Computed values

Crystal	Symmetry	Method	Result
Pt2ZrGe	Cmcm	r2SCAN	elastic stiffness constant C44 63.6 GPa; elastic stiffness constant C55 81.0 GPa; elastic stiffness constant C66 48.4 GPa
Ba2MgRh4Sb3	P-4m2	r2SCAN	elastic stiffness constant C11 125 GPa; elastic stiffness constant C12 61.0 GPa; elastic stiffness constant C13 79.3 GPa; elastic stiffness constant C33 119 GPa; elastic stiffness constant C44 40.2 GPa; elastic stiffness constant C66 21.0 GPa
B₃LaMgO₇	Cmme, orthorhombic	r2SCAN	elastic stiffness constant C44 114 GPa; elastic stiffness constant C55 97.2 GPa; elastic stiffness constant C66 126 GPa
C₃Ti₂Zr	P3̄m1, trigonal	r2SCAN	elastic stiffness constant C11 482 GPa; elastic stiffness constant C12 126 GPa; elastic stiffness constant C13 132 GPa; elastic stiffness constant C33 481 GPa; elastic stiffness constant C44 182 GPa; elastic stiffness constant C14 3.3 GPa
wurtz-stannite Cu₂FeS₄Si	-	r2SCAN and HSE06	elastic stiffness constant C44 29.1 GPa; elastic stiffness constant C55 28.2 GPa; elastic stiffness constant C66 29.7 GPa
Zr2Pt2In	P4/mbm	r2SCAN	elastic stiffness constant C11 225 GPa; elastic stiffness constant C12 136 GPa; elastic stiffness constant C13 122 GPa; elastic stiffness constant C33 231 GPa; elastic stiffness constant C44 70.1 GPa; elastic stiffness constant C66 72.0 GPa
FK₂O₃P	Pnma, orthorhombic	r2SCAN	elastic stiffness constant C11 57.1 GPa; elastic stiffness constant C12 16.4 GPa; elastic stiffness constant C13 19.6 GPa; elastic stiffness constant C22 57.9 GPa; elastic stiffness constant C23 21.5 GPa; elastic stiffness constant C33 62.1 GPa
Eu₄K₂Na₂O₁₃Ta₂	C2/c, monoclinic	r2SCAN	elastic stiffness constant C44 40.9 GPa; elastic stiffness constant C55 47.0 GPa; elastic stiffness constant C66 37.2 GPa; elastic stiffness constant C15 -10.7 GPa; elastic stiffness constant C25 3.5 GPa; elastic stiffness constant C35 -22.3 GPa